With r²SCAN, we obtain for NbNiPt$_6$ [#69] a V$_{zz}$ at the Nb nucleus of 4.96 ×10²¹ V/m², an EFG asymmetry (Nb) of 0.07, a modulus of the niobium nuclear quadrupole coupling e²Qq/h of 38.4 MHz, a maximum niobium nuclear quadrupole resonance (NQR) frequency of 6.40 MHz and a V$_{zz}$ at the Ni nucleus of -4.17 ×10²¹ V/m².
With r²SCAN, we obtain for Nb$_2$SbO$_6$ [#15] a V$_{zz}$ at the Nb nucleus of 3.67 ×10²¹ V/m², an EFG asymmetry (Nb) of 0.66, a modulus of the niobium nuclear quadrupole coupling e²Qq/h of 28.4 MHz, a maximum niobium nuclear quadrupole resonance (NQR) frequency of 4.56 MHz, a V$_{zz}$ at the Sb nucleus of -35.4 ×10²¹ V/m² and an EFG asymmetry (Sb) of 0.42.
Calculations on V4AuGa [Cmmm] with r²SCAN yield a V$_{zz}$ at the Ga nucleus of -6.71 ×10²¹ V/m², an EFG asymmetry (Ga) of 0.23, a modulus of the gallium nuclear quadrupole coupling e²Qq/h of 27.7 MHz and a maximum gallium nuclear quadrupole resonance (NQR) frequency of 14.0 MHz.
Calculations on C$_5$H$_5$Cl$_2$CuNO [#14] with r²SCAN+rVV10 yield a V$_{zz}$ at the N nucleus of 6.37 ×10²¹ V/m², an EFG asymmetry (N) of 0.44, a modulus of the nitrogen nuclear quadrupole coupling e²Qq/h of 3.15 MHz, a maximum nitrogen nuclear quadrupole resonance (NQR) frequency of 2.71 MHz, a V$_{zz}$ at the Cu nucleus of -12.8 ×10²¹ V/m² and an EFG asymmetry (Cu) of 0.88.
Calculations on V$_3$Mn$_8$Ga [#156] with r²SCAN yield a V$_{zz}$ at the Ga nucleus of -3.33 ×10²¹ V/m², an EFG asymmetry (Ga) of 0.00, a modulus of the gallium nuclear quadrupole coupling e²Qq/h of 13.8 MHz and a maximum gallium nuclear quadrupole resonance (NQR) frequency of 6.89 MHz.
With r²SCAN+rVV10, we obtain for Na$_3$LiNp$_3$Se$_8$ [#166] a V$_{zz}$ at the Na nucleus of -0.088 ×10²¹ V/m², an EFG asymmetry (Na) of 0.45, a modulus of the sodium nuclear quadrupole coupling e²Qq/h of 0.222 MHz, a maximum sodium nuclear quadrupole resonance (NQR) frequency of 0.115 MHz, a V$_{zz}$ at the Li nucleus of 0.021 ×10²¹ V/m² and an EFG asymmetry (Li) of 0.01.
Calculations on ZnPt3SrB [P6/mmm] with r²SCAN yield a V$_{zz}$ at the Zn nucleus of -7.50 ×10²¹ V/m², an EFG asymmetry (Zn) of 0.00, a modulus of the zinc nuclear quadrupole coupling e²Qq/h of 22.1 MHz and a maximum zinc nuclear quadrupole resonance (NQR) frequency of 6.64 MHz.
Calculations on YRh$_4$Si$_2$ [#62] with r²SCAN yield a V$_{zz}$ at the Y nucleus of 1.84 ×10²¹ V/m² and an EFG asymmetry (Y) of 0.43.
With r²SCAN, we obtain for Zr2TaRh [P4/mmm] a V$_{zz}$ at the Zr nucleus of 0.40 ×10²¹ V/m², an EFG asymmetry (Zr) of 0.00, a modulus of the zirconium nuclear quadrupole coupling e²Qq/h of 1.69 MHz, a maximum zirconium nuclear quadrupole resonance (NQR) frequency of 0.506 MHz, a V$_{zz}$ at the Ta nucleus of 26.2 ×10²¹ V/m² and an EFG asymmetry (Ta) of 0.00.
With r²SCAN, we obtain for NiIr$_4$CuGa$_2$ [#123] a V$_{zz}$ at the Ni nucleus of 1.62 ×10²¹ V/m², an EFG asymmetry (Ni) of 0.00, a modulus of the nickel nuclear quadrupole coupling e²Qq/h of 6.34 MHz, a maximum nickel nuclear quadrupole resonance (NQR) frequency of 3.17 MHz, a V$_{zz}$ at the Cu nucleus of 0.57 ×10²¹ V/m² and an EFG asymmetry (Cu) of 0.00.
Calculations on Ag$_8$GeS$_6$ [#31] with r²SCAN yield a V$_{zz}$ at the Ge nucleus of 1.55 ×10²¹ V/m², an EFG asymmetry (Ge) of 0.31, a modulus of the germanium nuclear quadrupole coupling e²Qq/h of 7.34 MHz and a maximum germanium nuclear quadrupole resonance (NQR) frequency of 1.21 MHz.
Calculations on Sr$_2$Au$_6$GaSi [#166] with r²SCAN yield a V$_{zz}$ at the Sr nucleus of -1.31 ×10²¹ V/m², an EFG asymmetry (Sr) of 0.00, a modulus of the strontium nuclear quadrupole coupling e²Qq/h of 9.64 MHz, a maximum strontium nuclear quadrupole resonance (NQR) frequency of 1.61 MHz, a V$_{zz}$ at the Ga nucleus of -5.27 ×10²¹ V/m² and an EFG asymmetry (Ga) of 0.00.
Calculations on ZrMn3Pt12 [P4/mmm] with r²SCAN yield a V$_{zz}$ at the Zr nucleus of -0.66 ×10²¹ V/m², an EFG asymmetry (Zr) of 0.00, a modulus of the zirconium nuclear quadrupole coupling e²Qq/h of 2.82 MHz and a maximum zirconium nuclear quadrupole resonance (NQR) frequency of 0.845 MHz.
Calculations on CoAlCr$_4$S$_8$ [#216] with r²SCAN yield a V$_{zz}$ at the Co nucleus of -2.59 ×10²¹ V/m², an EFG asymmetry (Co) of 0.00, a modulus of the cobalt nuclear quadrupole coupling e²Qq/h of 26.3 MHz, a maximum cobalt nuclear quadrupole resonance (NQR) frequency of 5.65 MHz, a V$_{zz}$ at the Al nucleus of 0.23 ×10²¹ V/m² and an EFG asymmetry (Al) of 0.00.
Calculations on Sr$_2$Mg$_5$Zn$_{12}$ [#166] with r²SCAN yield a V$_{zz}$ at the Sr nucleus of -0.29 ×10²¹ V/m², an EFG asymmetry (Sr) of 0.00, a modulus of the strontium nuclear quadrupole coupling e²Qq/h of 2.14 MHz and a maximum strontium nuclear quadrupole resonance (NQR) frequency of 0.357 MHz.
Calculations on KYP$_2$O$_7$ [#63] with r²SCAN yield a V$_{zz}$ at the P nucleus of 6.09 ×10²¹ V/m² and an EFG asymmetry (P) of 0.03.